First-principles data

HgCd2ZnSe4 (I-4)
functional: r²SCAN+rVV10
cell volume V: 430.2 Å³
number of formula units Z: 2

SnGeC3 (Cm)
functional: PBEsol
volume of the conventional unit cell: 241.1 Å³
number of formula units Z: 4

BaCO3 (Imm2)
functional: rMS-RPBEl
cell volume V (Z = 2): 170.1 Å³

FeCrO3 (C2/m)
functional: r2SCAN
volume of the conventional unit cell: 213.4 Å³
number of formula units Z: 4

AuAl (P-6m2)
functional: r2SCAN
volume of the unit cell: 37.15 Å³
number of atoms in the cell: 2
volume per atom: 18.58 Å³

GeNb2Se4 (P21/c)
functional: r²SCAN+rVV10
cell volume V (Z = 4): 619.4 Å³

ZnCd4SSeTe3 (Cm)
functional: MACE-MPA-0 (machine-learned potential)
volume of the conventional unit cell: 628.4 Å³
number of formula units Z: 2
volume per atom: 31.42 Å³

Lu (P63/mmc)
functional: PBE
unit cell volume (2 atoms): 57.94 Å³
volume per atom: 28.97 Å³